Simulation summary

We ran HSE06 on Na4Ag3PbF12 in Im-3, cubic and found that its theoretical least direct gap is 3.64 eV and its theoretical band gap with spin-orbit coupling is 3.03 eV. We ran r2SCAN on a (01-12) slab of Cu3O2 in R-3m, rhombohedral (outermost layer a half layer of Cu, subsurface O) and found that its work function is 5.70 eV. We ran r2SCAN on TaWMo4 in Cmmm, orthorhombic (-3% biaxial strain in the (010) plane) and found that its lowest optical phonon at the zone centre (negative if imaginary) is 143.3 cm⁻¹. In the lab, unstrained TiO2 (phase not stated) shows a refractive index of 2.58. In the lab, unstrained TiO2 (rutile, P42/mnm) shows an electronic permittivity of 7.33 (low temperature). When TiO2(B) in C2/m (+0.75% shear strain between [001] and [010]) is calculated with PBEsol, the lowest optical phonon at the zone centre (negative if imaginary) is 120.0 cm⁻¹, the mean electronic relative permittivity is 6.075 and the long-wavelength refractive index (mean over directions) is 2.465.